Calculated properties

Within HSE06+D3, SOCl2 (space group P21/c) is found to have a net magnetic moment μ of 0.00 μB/atom.